{"formula": "Ta5W4Pt", "sg": "P4/mmm", "xc": "r2SCAN", "interband ε_2 at 3 eV": 17, "interband ε_2 at 5 eV": 19}